Calculated properties

r2SCAN+rVV10 run on ScSe(100) on B4C(010) finished: smallest cross-interface atomic separation = 2.16 Å
r2SCAN+rVV10 run on Nb2B3(010) on MgCl2(0001) finished: smallest cross-interface atomic separation = 2.78 Å, interfacial dipole = 2.07 eV